First-principles data

Compound, Theory, Remark, Result
ZnTe(110) [F-43m]/RbLuSe2(10-14) [R-3m], r2SCAN+rVV10, -, interfacial work of separation 0.381 J m⁻²; minimum atom–atom distance between film and substrate 2.49 Å; interface dipole potential 0.974 eV
I41/amd YVO4(100) on I41/amd GdVO4(100), r2SCAN+rVV10, -, interfacial work of separation 1.59 J m⁻²; minimum atom–atom distance between film and substrate 2.29 Å; interface dipole potential 0.0730 eV
Cmce Ga(111) on R-3m RbNdS2(10-14), r2SCAN+rVV10, this method failed a lab check: work of separation, interfacial work of separation 0.74 J m⁻²
CaCd2As2(0001) [P-3m1]/Cs2ZrCl6(111) [Fm-3m], r2SCAN+rVV10, -, interfacial work of separation 0.354 J m⁻²; minimum atom–atom distance between film and substrate 3.02 Å; interface dipole potential 0.368 eV
VB2(10-11) [P6/mmm]/YSi2(10-11) [P6/mmm], r2SCAN+rVV10, -, interfacial work of separation 2.10 J m⁻²; minimum atom–atom distance between film and substrate 2.08 Å; work function difference (VB2 minus YSi2) 0.56 eV
Bi2O2Se(112) [I4/mmm]/BaPdS2(010) [Cmcm], r2SCAN+rVV10, -, interfacial work of separation 1.23 J m⁻²; minimum atom–atom distance between film and substrate 2.72 Å; interface dipole potential 0.982 eV
VP(10-10) [P63/mmc]/ZnSnSb2(100) [I-42d], r2SCAN+rVV10, this method failed a lab check: work of separation, interfacial work of separation 0.974 J m⁻²
ThN(111) [Fm-3m]/TmIn3(111) [Pm-3m], r2SCAN+rVV10, -, interfacial work of separation 2.24 J m⁻²; minimum atom–atom distance between film and substrate 3.22 Å; work function difference (ThN minus TmIn3) -0.415 eV
Sc2O2S(0001) [P63/mmc]/AgInTe2(110) [I-42d], r2SCAN+rVV10, -, interfacial work of separation 0.213 J m⁻²; minimum atom–atom distance between film and substrate 2.23 Å; interface dipole potential -0.409 eV
PtSe2(0001) [P-3m1]/TiS3(10-1) [P21/m], r2SCAN+rVV10, this method failed a lab check: work of separation, interfacial work of separation 0.33 J m⁻²
LuMg(111) [Pm-3m]/ZrCl2(0001) [R3m], r2SCAN+rVV10, this method failed a lab check: work of separation, interfacial work of separation 0.47 J m⁻²
"ZnGeAs2(101) [I-42d]/CdSnP2(101) [I-42d], fit 3", r2SCAN+rVV10, -, interfacial work of separation 1.66 J m⁻²; d_min across the interface 2.34 Å; interface dipole energy 0.17 eV
Au(111) [Fm-3m]/CdF2(111) [Fm-3m], r2SCAN+rVV10, this method failed a lab check: work of separation, interfacial work of separation 0.633 J m⁻²
Sc2Se3(001) [Fddd]/LaGaO3(001) [Pnma], r2SCAN+rVV10, -, interfacial work of separation 1.34 J m⁻²; minimum atom–atom distance between film and substrate 1.92 Å; interface dipole potential -0.110 eV
SnO2(100) [P42/mnm]/MgSb2O6(100) [P42/mnm], r2SCAN+rVV10, -, interfacial work of separation 3.22 J m⁻²; minimum atom–atom distance between film and substrate 2.00 Å; interface dipole potential -0.00360 eV
V2MoO8(010) [Cmm2]/ZrO2(100) [P42/nmc], r2SCAN+rVV10, -, interfacial work of separation 1.53 J m⁻²; minimum atom–atom distance between film and substrate 2.01 Å; interface dipole potential 1.25 eV
Ru(10-11) [P63/mmc]/CuSe2(010) [Pnnm], r2SCAN+rVV10, -, interfacial work of separation 3.03 J m⁻²; minimum atom–atom distance between film and substrate 2.35 Å; work function difference (Ru minus CuSe2) -0.0940 eV
CuAu(101) on a LiF(001) substrate, r2SCAN+rVV10, this method failed a lab check: a work of adhesion's change between two substrates, interfacial work of separation 0.39 J m⁻²; work of adhesion (capped at twice the metal surface energy) 0.39 J m⁻²; equilibrium wetting angle θeq 136 deg
SrIn2P2(0001) [P63/mmc]/AlF3(01-12) [R-3c], r2SCAN+rVV10, -, interfacial work of separation 0.82 J m⁻²; minimum atom–atom distance between film and substrate 2.16 Å; interface dipole potential -1.75 eV
HfN(100) [Fm-3m]/NbN(100) [Fm-3m], r2SCAN+rVV10, -, interfacial work of separation 3.65 J m⁻²; minimum atom–atom distance between film and substrate 2.13 Å; work function difference (HfN minus NbN) -1.08 eV
"Na(110) [Im-3m]/Ti2AlN(10-10) [P63/mmc], fit 3", r2SCAN+rVV10, -, interfacial work of separation 0.781 J m⁻²; minimum atom–atom distance between film and substrate 2.74 Å; work function difference (Na minus Ti2AlN) -1.06 eV
CuInO2(01-12) [R-3m]/CdBr2(0001) [P63mc] [4H polytype], r2SCAN+rVV10, -, interfacial work of separation 0.348 J m⁻²; minimum atom–atom distance between film and substrate 3.11 Å; interface dipole potential 0.455 eV
MgSe(100) [Fm-3m]/AlO2H(100) [Pnma], r2SCAN+rVV10, -, interfacial work of separation 0.33 J m⁻²; minimum atom–atom distance between film and substrate 2.21 Å; interface dipole potential 0.32 eV
"Cmm2 V2MoO8(010) on Pnma SrV2O6(101), fit 2", r2SCAN+rVV10, -, interfacial work of separation 1.18 J m⁻²; minimum atom–atom distance between film and substrate 1.97 Å; interface dipole potential 0.645 eV
Tm2O3(110) [Ia-3]/PbSe(110) [Fm-3m], r2SCAN+rVV10, -, interfacial work of separation 0.77 J m⁻²; minimum atom–atom distance between film and substrate 2.27 Å; interface dipole potential -1.03 eV
PbS(111) [Fm-3m]/InSe(0001) [P63/mmc], r2SCAN+rVV10, -, interfacial work of separation 0.248 J m⁻²; minimum atom–atom distance between film and substrate 3.59 Å; interface dipole potential -0.397 eV
AgCoO2(0001) [P63/mmc]/BN(0001) [P63/mmc], r2SCAN+rVV10, -, interfacial work of separation 0.54 J m⁻²; minimum atom–atom distance between film and substrate 2.56 Å; interface dipole potential 1.42 eV
In(101) [I4/mmm]/Ba2NF(10-14) [R-3m], r2SCAN+rVV10, this method failed a lab check: work of separation, interfacial work of separation 1.06 J m⁻²
CaWO4(112) [I41/a]/CeO2(111) [Fm-3m], r2SCAN+rVV10, -, interfacial work of separation 1.46 J m⁻²; minimum atom–atom distance between film and substrate 1.89 Å; interface dipole potential 1.19 eV
WSe2(0001) [P63/mmc]/SnSe2(0001) [P-3m1], r2SCAN+rVV10, -, interfacial work of separation 0.27 J m⁻²; d_min across the interface 3.59 Å
Fm-3m La(111) on Fm-3m BaS(100), r2SCAN+rVV10, this method failed a lab check: work of separation, interfacial work of separation 0.775 J m⁻²
Ir3Si(101) [I4/mcm]/NbSe2(0001) [P63/mmc], r2SCAN+rVV10, -, interfacial work of separation 1.63 J m⁻²; minimum atom–atom distance between film and substrate 2.42 Å; work function difference (Ir3Si minus NbSe2) -0.603 eV